Crystal & Symmetry & Functional & Result \\
\hline
Ba2CaSn3O9 & P-3m1 & SevenNet-0 (machine-learned potential) & volume of the unit cell 214.1 Å³; number of formula units Z 1 \\
AlBP2 & P3m1 & HSE12 & volume of the unit cell (4 atoms) 63.00 Å³; volume per atom 15.75 Å³ \\
SrLa2Bi9 & P4/mmm & r²SCAN+rVV10 & volume of the unit cell (12 atoms) 373.1 Å³; volume per atom 31.09 Å³ \\
CuO & P42/mnm & PET-OMAD-S (machine-learned potential) & volume of the unit cell 92.80 Å³; number of formula units Z 4 \\
Cs2PbBr6 & Fm-3m & DFT-HSE06 & volume of the unit cell 1414 Å³; number of formula units Z 4 \\
CaZrAs2 & R-3m & DFT-r2SCAN & volume of the unit cell (hexagonal axes) 277.1 Å³; number of atoms in the cell 12 \\
NiAgCu2 & P4mm & DFT-PBEsol & volume of the unit cell 49.66 Å³; number of formula units Z 1 \\
Ca2CdO3 & P-3m1 & SevenNet-0+D3(BJ) (machine-learned potential) & volume of the unit cell (Z = 1) 81.52 Å³; volume per atom 13.59 Å³ \\
NaCl-type ZnTe & - & AM05 & volume of the unit cell (Z = 4) 179.4 Å³; volume per atom 22.42 Å³ \\
rutile MgF2 & P42/mnm & optB88-vdW & volume of the unit cell 67.59 Å³; number of atoms in the cell 6; volume per atom 11.27 Å³ \\
CdAl4As4Te & R3m & DFT (LDA) & volume of the unit cell (hexagonal axes) 726.0 Å³; number of formula units Z 3 \\
W3MoS8 & Imm2 & r²SCAN+D3(BJ) & volume of the unit cell 430.6 Å³; number of formula units Z 2; volume per atom 17.94 Å³ \\
Na5Re3O12 & R-3 & DFT-r2SCAN & volume of the unit cell (hexagonal axes, 60 atoms) 696.0 Å³ \\
Zr2SnS2Se4 & P3m1 & DFT (LDA) & volume of the unit cell (Z = 1) 207.8 Å³ \\
IrMo3Te5 & P1 & r²SCAN+rVV10 & volume of the unit cell (72 atoms) 1997 Å³; volume per atom 27.73 Å³ \\
CdSnSSe & R-3m & DFT-r2SCAN & volume of the unit cell (hexagonal axes, Z = 6) 571.5 Å³ \\